First-principles data

Calculations on RhIn2S4 (Imma, orthorhombic) with DFT (r2SCAN) yield a volume of 21.3 Å³/atom.
Calculations on Ru2Co4PtGeSi4 (I4mm) with DFT-PBEsol yield a volume of 11.7 Å³/atom.